r2SCAN+rVV10 gives the LaScO3(100)/Mo(110) interface an interface distance d_int of 1.65 angstrom.
r2SCAN+rVV10 predicts that monolayer MoTe2 on IrTe2 has a vertical distance between the monolayer and the surface of 3.50 angstrom and a contact work function of 5.13 eV.
r2SCAN+rVV10 gives Ir(111) on HfGeO4(001) (scheelite structure) an interface distance d_int of 2.02 angstrom.
r2SCAN+rVV10 predicts that the SnO2(110)/CuPd(110) interface has an interface distance d_int of 1.65 angstrom.
r2SCAN+rVV10 gives the MgTiO3(10−14)/Nb(110) interface an interface distance d_int of 1.43 angstrom.
r2SCAN+rVV10 gives the C54-structured TiSi2(001)/RuAl(110) interface an interface distance d_int of 2.08 angstrom.
r2SCAN+rVV10 predicts that Pt(111) on LaAlO3(11−20) (rhombohedral perovskite structure) has an interface distance d_int of 1.98 angstrom.
r2SCAN+rVV10 gives the Sr-terminated SrHfO3(101)/Ir(001) interface an interface distance d_int of 2.29 angstrom.